Simulation summary

Cu4Mg4NiO9(80-1) (space group C2/m), slab: large; the study of adsorption in HSE06 (starting from r2SCAN's structures); OH adsorption energy (HSE06) 2.03 eV